{"formula": "orthorhombic W4TaHf", "sg": "Cmmm", "case": "at the lattice parameters of TiTaW4", "xc": "LAK", "average DOS within approximately ±0.2 eV of the Fermi level [states/eV per atom]": 0.607}
{"formula": "rhombohedral ordered In0.8Al0.2P0.2Sb0.8", "sg": "R3m", "xc": "DFT-r2SCAN", "average DOS within approximately ±0.2 eV of the Fermi level [states/eV per atom]": 0.037, "shear modulus (VRH average) [GPa]": 23.78, "Young's modulus E in the Hill approximation [GPa]": 61.31, "elastic stiffness constant C11 [GPa]": 81.14, "elastic stiffness constant C12 [GPa]": 32.99, "elastic stiffness constant C13 [GPa]": 27.88}
{"formula": "tetragonal InWHf2", "sg": "P4/mmm", "xc": "LDA (VWN)", "average DOS within approximately ±0.2 eV of the Fermi level [states/eV per atom]": 0.528, "Fermi-surface average of vF [10⁵ m/s]": 4.563}
{"formula": "rock-salt ZrC", "sg": "Fm-3m", "case": "+2% uniaxial strain along [111]", "xc": "DFT-r2SCAN", "average DOS within approximately ±0.2 eV of the Fermi level [states/eV per atom]": 0.134, "energy relative to the unstrained structure [meV per atom]": 6.548, "stress along the uniaxial loading direction (positive for tension) [GPa]": 8.057}